Simulation summary

When Zn2MgS3 [Cmc21] is calculated with ensemble Monte Carlo (on r2SCAN's valleys corrected by HSE06), the percentage fall in electron velocity from its maximum on doubling the field is 39 %, the peak electron drift velocity is 1.82 10⁷ cm/s, the field required for 90% of maximum electron velocity is 75 kV/cm, the electron drift mobility in the field direction from Monte Carlo simulation is 380 cm² V⁻¹ s⁻¹, the electron peak-velocity field is 97 kV/cm and the average electron energy at 100 kV/cm is 0.355 eV.
When gamma-GaSe [R3m] is calculated with ensemble Monte Carlo (on r2SCAN's valleys corrected by HSE06), the percentage fall in electron velocity from its maximum on doubling the field is 11 %, the peak electron drift velocity is 0.69 10⁷ cm/s, the field required for 90% of maximum electron velocity is 46 kV/cm, the electron drift mobility in the field direction from Monte Carlo simulation is 350 cm² V⁻¹ s⁻¹, the average electron energy at 100 kV/cm is 0.216 eV and the average electron transit velocity for the first 50 nm traveled in a 100 kV/cm field is 0.84 10⁷ cm/s.